## Ru₂Ni₂Ti₂ZrHf (space group P4̄m2)
r2SCAN meta-GGA results
unit cell volume: 122.8 Å³
number of formula units Z: 1

## Si₅H₄ (space group Imm2)
r2SCAN meta-GGA results
unit cell volume: 283.0 Å³
number of formula units Z: 2

## SnCdAgNaO₄ (space group I4̄)
DFT (PBEsol) results
unit cell volume: 254.8 Å³
number of formula units Z: 2

## Hf₂GeO₆ (space group P3̄m1)
DFT (PBEsol) results
unit cell volume: 91.65 Å³
number of atoms in the cell: 9